{"formula": "Bi2MgS4", "sg": "Fd-3m", "case": "interstitial H", "xc": "r2SCAN+rVV10, against HSE06's band edges", "depth of the defect's deepest level from the nearer band edge [eV]": 0.50, "donor energy level below the bottom of the conduction band [eV]": 0.50, "acceptor transition level relative to the valence band maximum [eV]": 1.78, "formation energy of H_i⁺ at the VBM [eV]": -0.06}
{"formula": "tetragonal Zn2HgMgS4", "sg": "#121", "case": "aluminum interstitial defect", "xc": "r2SCAN, against HSE06's band edges", "depth of the defect's deepest level from the nearer band edge [eV]": 0.91}